{"compound": "magnesium phosphide MgP2", "space_group": "#98", "method": "PET-OMAD-S (machine-learned potential)", "incompressibility [GPa]": 46}
{"compound": "Ta2Nb3O12", "space_group": "Pbcn", "method": "DFT-r2SCAN", "Ta 5d electron count per atom (filled states)": 2.3, "mean energy of the filled tantalum 5d states measured from the Fermi level [eV]": -7.24, "Nb 4d electron count per atom (filled states)": 2.6, "mean energy of the filled niobium 4d states measured from the Fermi level [eV]": -6.97, "O 2p electron count per atom (filled states)": 4.8, "mean energy of the filled oxygen 2p states measured from the Fermi level [eV]": -6.05}
{"compound": "iridium sulfide Ir2S3", "space_group": "#60", "system": "vanadium substitutional on iridium, at the chemical potential limit most favorable to the defect", "method": "r2SCAN with HSE06 band edges", "defect formation energy at mid-gap [eV]": 0.62}
{"compound": "platinum germanide Pt3Ge", "space_group": "#140", "system": "9 GPa", "method": "DFT-PBEsol", "mean atomic volume [Å³/atom]": 14.5}